Calculated properties

crystal, symmetry, functional, result, measured
C13H15IO4, P1, r2SCAN+rVV10, energy above hull (E_hull) 235 meV per atom; cohesion energy 4.72 eV per atom; density 1.93 g cm⁻³; formation energy with SOC -0.228 eV per atom, -
C12H17ClN2OS, P-1, r2SCAN+rVV10, energy above hull (E_hull) 142 meV per atom; cohesion energy 4.59 eV per atom; density 1.44 g cm⁻³, -
C16H6Cl2N4, P2_1/c, r2SCAN+rVV10, energy above hull (E_hull) 372 meV per atom; cohesion energy 5.55 eV per atom; density 1.75 g cm⁻³, -
C13H10BrClN2PdS, P-1, r2SCAN+rVV10, energy above hull (E_hull) 343 meV per atom; cohesion energy 4.93 eV per atom; density 2.21 g cm⁻³, -
Ca2HgO2Cl2, C2/m, r²SCAN, energy above hull (E_hull) 0.0 meV per atom; cohesion energy 4.15 eV per atom; density 4.39 g cm⁻³; formation energy with SOC -2.308 eV per atom, -
C8H10O8P2U, P2_1/c, r2SCAN+rVV10, energy above hull (E_hull) 112 meV per atom; cohesion energy 5.23 eV per atom; density 2.87 g cm⁻³; formation energy with SOC -1.070 eV per atom, -
RaCoOsO6, P312, r2SCAN+U, energy above hull (E_hull) 12 meV per atom; density 7.22 g cm⁻³; formation energy with SOC -1.685 eV per atom, -
ZrSe2, P2_1/m, r²SCAN, energy above hull (E_hull) 72 meV per atom; cohesion energy 5.09 eV per atom; density 5.84 g cm⁻³, "ZrSe2 (P-3m1): cohesive energy = 5.09 eV per atom (heats of formation), density = 5.47 g/cm³"